| formula | space group | method | L* | CIELAB a* | CIELAB b* | C* (CIELAB color) |
|---|---|---|---|---|---|---|
| tetragonal Sr2PtAu3Zn4 | P-4m2 | r2SCAN meta-GGA | 86 | 0.00 | 5 | 5 |
| rhombohedral La3Pt7Cu2 | R-3m | r2SCAN meta-GGA | 80 | -1 | 3 | 3 |
| tetragonal Sc2AlSnC | P4/mmm | r2SCAN meta-GGA | 75 | 3 | 2 | 3 |
| hexagonal CaAgGa | P-6m2 | r2SCAN meta-GGA | 81 | -2 | -8 | 8 |
| Mg2In | P-1 | r2SCAN meta-GGA | 94 | 0.00 | 1 | 1 |
| rhombohedral ScHfSb2 | R-3m | r2SCAN meta-GGA | 70 | 1 | 0.00 | 1 |
| tetragonal Co2MnSi | P4/mmm | r2SCAN meta-GGA | 74 | 0.00 | -4 | 4 |
| Sc3CoPd | Fmmm | r2SCAN meta-GGA | 75 | 0.00 | 0.00 | 0.00 |
| orthorhombic Zr3Co2Ir | Cmmm | r2SCAN meta-GGA | 74 | 0.00 | -1 | 1 |
| tetragonal YSc2Rh3 | P4/mmm | r2SCAN meta-GGA | 73 | 4 | 19 | 19 |
| MgHfPd2Bi2 | I-42d | r2SCAN meta-GGA | 75 | 0.00 | 0.00 | 1 |
| tetragonal ZrPt2Au | I-4m2 | r2SCAN meta-GGA | 77 | -2 | -1 | 2 |
| orthorhombic Sr2Cu3Ge5 | Ibam | r2SCAN meta-GGA | 77 | 0.00 | 1 | 1 |
| rhombohedral Hf3ZrRh4 | R-3m | r2SCAN meta-GGA | 77 | 3 | 20 | 20 |
| tetragonal ZrTi3Ru2 | P4/mmm | r2SCAN meta-GGA | 80 | 3 | 0.00 | 3 |
| rhombohedral Ca2Pd3Al | R-3m | r2SCAN meta-GGA | 84 | -1 | 17 | 17 |
| orthorhombic V2Ir5Pt | Amm2 | r2SCAN meta-GGA | 85 | 0.00 | -3 | 3 |
| tetragonal Nb5In | P4/mmm | r2SCAN meta-GGA | 81 | 1 | 3 | 3 |
| tetragonal NbRu2Pt | P4/mmm | r2SCAN meta-GGA | 84 | -1 | -1 | 2 |
| tetragonal LaNiAuSi2 | I-4m2 | r2SCAN meta-GGA | 73 | -1 | -3 | 3 |
| monoclinic Pd8GaGe2 | C2/m | r2SCAN meta-GGA | 79 | 0.00 | 3 | 3 |
| BaLaPd2Zn2 | P-3m1 | r2SCAN meta-GGA | 79 | 3 | 15 | 15 |
| orthorhombic La2Pt5Zn3 | Ibam | r2SCAN meta-GGA | 78 | -1 | 1 | 1 |
| tetragonal Ti4CrTc5 | P4/mmm | r2SCAN meta-GGA | 79 | 2 | -2 | 2 |
| tetragonal Fe2TiIn | P4/mmm | r2SCAN meta-GGA | 76 | 3 | 5 | 6 |
| SrZnC | C2/m | r2SCAN meta-GGA | 79 | -3 | 9 | 9 |
| tetragonal NbPd14Ag | P4/mmm | r2SCAN meta-GGA | 86 | -1 | 5 | 5 |
| hexagonal AlZr4N3 | P6_3/mmc | r2SCAN meta-GGA | 85 | -6 | 7 | 9 |
| orthorhombic TaNb5W6 | Immm | r2SCAN meta-GGA | 78 | 3 | 0.00 | 3 |
| Ca4RhP | P4/mmm | r2SCAN meta-GGA | 67 | -1 | 11 | 11 |
| orthorhombic Ti6SiC4 | Cmcm | r2SCAN meta-GGA | 76 | 2 | -1 | 2 |
| tetragonal Ru4Al3Si | P4/mmm | r2SCAN meta-GGA | 58 | 6 | -14 | 15 |